With r2SCAN+rVV10, we obtain for the (210) surface of Pb5ZrTi4O15 (P4) a valence band maximum below the vacuum level of 5.7 eV.
Calculations on the (100) surface of AgBi3O6 (P2/m) (ending in half a plane of O over Bi, from the bulk band edges) with HSE06 hybrid DFT yield a valence band maximum below the vacuum level of 6.1 eV.
Calculations on a (010) slab of triclinic Ag₂I₃Br (P1̄, #2) with r2SCAN+rVV10 yield a valence band maximum below the vacuum level of 6.3 eV.
With r2SCAN meta-GGA, we obtain for a (111̄) slab of monoclinic Zn₂Ge₂AsP₃ (C2, #5) (terminated by ZnGeP₂ over ZnGeAsP, from the bulk band edges) a valence band maximum below the vacuum level of 5.4 eV.
With HSE06 hybrid DFT, we obtain for a (101̄1) slab of trigonal Ba₃OS₂ (P3̄m1, #164) (terminated by a half-occupied layer of Ba over S, Ba and O, from the bulk band edges) a valence band maximum below the vacuum level of 4.2 eV.
Calculations on the (01-12) surface of KIrF6 (R-3) (ending in F over F, from the bulk band edges) with HSE06 hybrid DFT yield a valence band maximum below the vacuum level of 8.6 eV.
Calculations on a (110) slab of tetragonal SnSr₄Se₅ (I4, #79) (terminated by a half-occupied layer of SnSe over SrSe, from the bulk band edges) with r2SCAN+rVV10 yield a valence band maximum below the vacuum level of 4.8 eV.
Calculations on the (001) surface of In2AlAs3 (I-4m2) (ending in half a plane of In over As and In, from the bulk band edges) with HSE06 hybrid DFT yield a valence band maximum below the vacuum level of 4.8 eV.